DFT results

We ran r2SCAN on F6 Na3 Zn1 [P2_1/c, #14] and found that its fully spin-polarised energy range at the top of the valence band is 0.40 eV and its absolute difference between majority- and minority-spin CBM energies is 6.62 eV.